Task: estimate the DFT (r2SCAN) result for WNbSrTe5 in P-1, #2.
Answer: cell volume V 471.7 Å³ and number of atoms in the cell 16

Task: estimate the DFT (LDA) result for GeBi2Sb2Se7 in P3m1, #156.
Answer: cell volume V (Z = 1) 305.2 Å³ and volume per atom 25.44 Å³

Q: What does PET-MAD-S 1.6 (machine-learned potential) give for AlGaInP3 in P3m1, #156?
A: The cell volume V (12 atoms) is 265.6 Å³ and the volume per atom is 22.13 Å³.

Q: What does DFT (r2SCAN) give for RhFe2Hf3 in P4/mmm, #123?
A: The cell volume V (6 atoms) is 96.78 Å³.

Task: estimate the DFT (r2SCAN) result for Ba8ZrW16O72Te7 in Cm, #8.
Answer: cell volume V 3110 Å³ and number of atoms in the cell 208

Task: estimate the r²SCAN+rVV10 result for WIrAu2Se6 in P63/mcm, #193.
Answer: cell volume V (20 atoms) 459.4 Å³ and volume per atom 22.97 Å³

Task: estimate the DFT (r2SCAN) result for NiPt2Ge in I4/mcm, #140.
Answer: cell volume V 223.0 Å³ and number of formula units Z 4

Q: What does DFT (r2SCAN) give for Si2GeC in C2/m, #12?
A: The cell volume V is 245.5 Å³ and the number of formula units Z is 4.

Q: What does DFT (PBE) give for demicheleite-(Cl) (BiSCl) in Pnma (remark: it relaxed far from the starting structure)?
A: The cell volume V is 359.6 Å³ and the number of formula units Z is 4.

Task: estimate the r²SCAN+D3(BJ) result for Ga4TeSeS2 in Cm.
Answer: cell volume V 390.6 Å³ and number of formula units Z 2

Q: What does PET-OMat-S (machine-learned potential) give for NdGa3 in Pm-3m?
A: The cell volume V is 85.49 Å³, the number of atoms in the cell is 4 and the volume per atom is 21.37 Å³.

Task: estimate the DFT (PBEsol) result for AlGaIr2 in P4/mmm, #123.
Answer: cell volume V 54.24 Å³, number of formula units Z 1 and volume per atom 13.56 Å³

Q: What does MACE-MPA-0 (machine-learned potential) give for Pd7Sc3 in C2/m, #12?
A: The cell volume V is 333.0 Å³ and the number of atoms in the cell is 20.

Q: What does SCAN give for fcc Sn?
A: The cell volume V (4 atoms) is 108.8 Å³.

Task: estimate the CHGNet 0.3.0 (machine-learned potential) result for TiSrO3 in Amm2, #38.
Answer: cell volume V 123.5 Å³ and number of formula units Z 2

Q: What does DFT (r2SCAN) give for CoMgGe2 in Pnma, #62?
A: The cell volume V (16 atoms) is 243.2 Å³.